First-principles data

Compound, Symmetry, Method, Result
orthorhombic RbTiO5P, Pna21, DFT-LDA, unit cell volume 859.5 Å³; number of formula units Z 8; volume per atom 13.43 Å³
Y2Ru3Zn, R-3m, r²SCAN, unit cell volume (hexagonal axes) 320.0 Å³; number of formula units Z 3; volume per atom 17.78 Å³
orthorhombic TaCu3Se2S2, Cmm2, PET-MAD-S 1.6 (machine-learned potential), unit cell volume 348.1 Å³; number of formula units Z 2; volume per atom 21.75 Å³
Sr2H4SeS3, Cm, rVV10, unit cell volume (Z = 2) 447.7 Å³; volume per atom 22.39 Å³
monoclinic V2Hf2Si3Ge, Pm, GGA-PBE, unit cell volume 126.0 Å³; number of formula units Z 1; volume per atom 15.74 Å³
monoclinic PbSnGe4S2Te4, Cm, PET-OMAD-S (machine-learned potential), unit cell volume 618.7 Å³; number of atoms in the cell 24
cubic AgNb3, Pm-3n, HSEsol, unit cell volume 138.2 Å³; number of atoms in the cell 8; volume per atom 17.28 Å³
trigonal YLi2NaAs2, P-3m1, GGA-PBEsol, unit cell volume (Z = 1) 111.6 Å³; volume per atom 18.59 Å³